Simulation summary

At the r2SCAN meta-GGA level, FeCo7 (Fm-3m) shows a net moment m per formula unit of 15.49 Bohr magnetons.
According to DFT (PBEsol), niobium oxide (Nb₄O₅) (P4₂/nmc, #137) has a net moment m per formula unit of 0.00 Bohr magnetons.
At the DFT (PBEsol) level, PtFe2 (P-3m1) (remark: another spin order may be lower) shows a net moment m per formula unit of 5.83 Bohr magnetons.
According to r2SCAN meta-GGA, calcium gadolinium oxide (CaGd₄O₇) (P-1, #2) (remark: the magnetic order is undecided) has a net moment m per formula unit of 3.50 Bohr magnetons.
According to DFT (PBEsol), Fe₃Al₅ intermetallic (Cmmm, #65) (remark: another spin order may be lower) has a net moment m per formula unit of 0.93 Bohr magnetons.
At the HSE06 hybrid DFT level, orthorhombic indium molybdate shows a net moment m per formula unit of 0.00 Bohr magnetons.
At the r2SCAN meta-GGA level, Gd₂ONH (P3m1, #156) shows a net moment m per formula unit of 0.00 Bohr magnetons.
At the PBE+U level, olivine-type MgCoSiO₄ shows a net moment m per formula unit of 0.00 Bohr magnetons.
At the r2SCAN+U+rVV10 level, rubidium titanium vanadium bromide (RbTiVBr₆) (C2/c, #15) shows a net moment m per formula unit of 4.00 Bohr magnetons.
According to HSE06 hybrid DFT, lithium platinum oxide (Li₂PtO₂) (Immm, #71) has a net moment m per formula unit of 0.00 Bohr magnetons.
At the HSE06 hybrid DFT level, calcium molybdenum oxide (CaMo₂O₄) (I-4m2, #119) shows a net moment m per formula unit of 0.00 Bohr magnetons.
According to vdW-DF-cx, VHg intermetallic (Pm-3m, #221) (remark: not the ground state) has a net moment m per formula unit of 2.16 Bohr magnetons.
According to r2SCAN meta-GGA, LaTaVGe2 (I-4m2) has a net moment m per formula unit of 0.00 Bohr magnetons.
At the r2SCAN+rVV10 level, Li₂SrPb intermetallic (Fm-3m, #225) shows a net moment m per formula unit of 0.00 Bohr magnetons.
At the r2SCAN meta-GGA level, Ba₂AuBi intermetallic (Cmcm, #63) shows a net moment m per formula unit of 0.00 Bohr magnetons.
According to r2SCAN meta-GGA, GdSeF (P4/nmm) has a net moment m per formula unit of 0.00 Bohr magnetons.
At the r2SCAN meta-GGA level, YZrSCl₂ (C2/m, #12) shows a net moment m per formula unit of 0.00 Bohr magnetons.
According to r2SCAN+U, HgMnAs₄O₁₂ (P-31m, #162) has a net moment m per formula unit of 0.00 Bohr magnetons.
At the r2SCAN meta-GGA level, cesium tetrafluoroborate (Pnma, #62) shows a net moment m per formula unit of 0.00 Bohr magnetons.
At the r2SCAN+U level, Be2NiAl2GeO8 (P21/m) shows a net moment m per formula unit of 0.00 Bohr magnetons.
At the r2SCAN+rVV10 level, CuCdSi₃As₅ (P6₃/mmc, #194) shows a net moment m per formula unit of 0.00 Bohr magnetons.
At the r2SCAN meta-GGA level, thallium scandium fluoride (TlSc₂F₇) (I4/mmm, #139) shows a net moment m per formula unit of 0.00 Bohr magnetons.
According to optPBE-vdW, strontium iron zirconium oxide (SrFe₂ZrO₆) (Pmn2₁, #31) (remark: not the ground state) has a net moment m per formula unit of 5.92 Bohr magnetons.
At the r2SCAN+rVV10 level, Li₃BaAg intermetallic (P6₃/mmc, #194) shows a net moment m per formula unit of 0.00 Bohr magnetons.
According to r2SCAN meta-GGA, Hf₄C₃N (R-3m, #166) has a net moment m per formula unit of 0.00 Bohr magnetons.
According to r2SCAN+rVV10, Zn(C2H5N5)(CO3) (Pna21) has a net moment m per formula unit of 0.00 Bohr magnetons.
According to DFT-LDA, TiWMoCo intermetallic (Imm2, #44) has a net moment m per formula unit of 0.00 Bohr magnetons.
According to r2SCAN meta-GGA, Li2BiInS4 (C2/c) has a net moment m per formula unit of 0.00 Bohr magnetons.
At the r2SCAN meta-GGA level, cristobalite-type BAsO4 (I-4) shows a net moment m per formula unit of 0.00 Bohr magnetons.
At the DFT-LDA level, CoNi₂Cu intermetallic (P2/m, #10) (remark: another spin order may be lower) shows a net moment m per formula unit of 2.57 Bohr magnetons.
According to r2SCAN meta-GGA, Ti₃Cu₄ intermetallic (I4/mmm, #139) (remark: other calculations of this phase find no net moment) has a net moment m per formula unit of 0.50 Bohr magnetons.
At the r2SCAN meta-GGA level, Pd₁₄ZnAl intermetallic (P4/mmm, #123) shows a net moment m per formula unit of 0.00 Bohr magnetons.